DFT results

crystal & symmetry & theory & result \\
\hline
AlRuGa & No. 47 & LAK & cell volume V 51.76 Å³; number of formula units Z 1; volume per atom 17.25 Å³ \\
CsAg2TaSe4 & No. 40 & r²SCAN+rVV10 & cell volume V (Z = 4) 979.5 Å³ \\